Simulation summary

## HgSnSe2 (space group R3m), 2D form, 3 ML
rev-vdW-DF2 results
remark: doubtful
work function: 4.56 eV

## BiMg2BaSb (space group P3m1)
DFT (r2SCAN) results
powder d: 7.54 pm/V
largest d with pump and harmonic polarised alike: 12.2 pm/V
Miller ratio: 0.012 pm/V

## Ga5Pd2Y4 (space group P2/m)
DFT (r2SCAN) results
bulk modulus: 78 GPa

## CeSr2O4 (space group Pbam)
DFT (r2SCAN) results
rms displacement along one axis at 298 K (Sr): 0.079 Å
rms displacement along one axis at 298 K (Ce): 0.066 Å
rms displacement along one axis at 298 K (O): 0.089 Å

## Nb3FeSe10 (space group Pm)
r2SCAN+rVV10 results
electrons per atom (filled shells, Fe 3d): 6.5
band centre from the Fermi level (filled shells, Fe 3d): -2.89 eV
electrons per atom (filled shells, Nb 4d): 4.1
electrons per atom (filled shells, Se 4p): 4.3
band centre from the Fermi level (filled shells, Se 4p): -3.59 eV

## FeMn2Si (space group F-43m)
DFT (r2SCAN) results
bulk modulus: 136 GPa

## Zn7Ir2Ba3 (space group I4/mmm)
r2SCAN+rVV10 results
density: 6.70 g/cm³
energy above competing phases: 68 meV/atom
cohesive energy: 3.08 eV/atom
states at Fermi level: 0.34 per eV per atom

## ZrCu2Sn (space group P63/mmc), -3.6% biaxial strain in the (0001) plane, other dimensions held
DFT (r2SCAN) results
mean distance to the nearest neighbour: 2.549 Å
shortest distance from Cu to its first shell of neighbours: 2.479 Å
longest distance from Cu to its first shell of neighbours: 2.979 Å

## UKS3 (space group Pnma)
HSEsol results
energy of formation: -1.60 eV per atom

## CaSF (space group C2/m)
DFT-LDA results
remark: doubtful
hole mass (harmonic mean over directions): 1.016 m_e

## PaIn3Ba2Te6 (space group C2/m)
r2SCAN+rVV10 results
electrons per atom (filled shells, Ba 5p): 6.0
band centre from the valence band top (filled shells, Ba 5p): -13.60 eV
electrons per atom (filled shells, In 5s): 1.9
band centre from the valence band top (filled shells, In 5s): -3.36 eV
electrons per atom (filled shells, In 5p): 1.2
electrons per atom (filled shells, Pa 6d): 3.0

## (11-2)-oriented Ti2La5O12 surface (space group C2/m), outermost layer TiO4, subsurface O and 5 La and, on the other side, outermost layer O, subsurface O
DFT (r2SCAN) results
mean surface energy: 0.57 J/m²
mean tensile surface stress averaged over directions: 0.3 N/m